{"formula": "FeTa₂S₆", "sg": "C2/m", "xc": "r²SCAN+rVV10", "unit cell volume (Z = 2) [Å³]": 346.1}